When aluminum selenide (Imm2) is calculated with AM05, the computed minimum direct band gap is 1.589 eV. Experimentally, Al2Se3 (defect wurtzite, P63mc) has a band gap of 3.1 eV (300 K).
When Zn2TlRbSb2 (P-3m1) is calculated with HSE12, the computed minimum direct band gap is 1.100 eV.
We ran HSE06 on lithium arsenide (Pm-3n) and found that its computed minimum direct band gap is 1.528 eV.
We ran M06-2X on SnSrF6 (R-3) (same cell size and shape as BaSnF6) and found that its computed minimum direct band gap is 10.92 eV.
When BiScNa2Se2S2 (P2/m) ((001) biaxial strain, ε∥ = +1.5%, ε⊥ = 0) is calculated with LC-ωPBE, the computed minimum direct band gap is 6.991 eV and the median energy of optical transitions is 10.03 eV.
When YAuSnS3 (Cmcm) (+1.5% biaxial strain in the (001) plane) is calculated with HSE06, the computed minimum direct band gap is 1.593 eV.
When ZnHgSe2 (I-42d) (same cell size and shape as CdZnSe2) is calculated with HSE06, the computed minimum direct band gap is 0.964 eV.
When Ga4Te3Se (P3m1) (+2.25% shear strain between [0001] and [11-20]) is calculated with HISS+SOC, the computed minimum direct band gap is 1.240 eV.
When SnTi2CaSrO8 (Cm) is calculated with HSE06, the computed minimum direct band gap is 4.826 eV.
When AlInSc2N4 (P3m1) is calculated with HSE06, the computed minimum direct band gap is 2.860 eV.
When rocksalt strontium oxide (-1.2% (110) biaxial strain) is calculated with mTASK, the computed minimum direct band gap is 5.457 eV. Experiment gives unstrained SrO (NaCl structure, Fm-3m) a smallest direct gap of 5.79 eV (2 K, at X).
We ran HSE06 on the (010) surface of InTaO3 (C2/m) (8.3 Å film) and found that its computed minimum direct band gap is 2.514 eV.
We ran HSE06+D3(BJ) on Pt3HfS8 (P-3m1) and found that its computed minimum direct band gap is 1.584 eV.
We ran CAM-B3LYP on C2H6Zn (P2_1/c) and found that its computed minimum direct band gap is 8.693 eV.
We ran HSE06 on Cs3FCl2 (P-3m1) and found that its computed minimum direct band gap is 6.296 eV.
We ran mBJ+SOC on Al8PAs3Sb4 (C2) (-1.5% uniaxial strain along [010]) and found that its computed minimum direct band gap is 1.622 eV.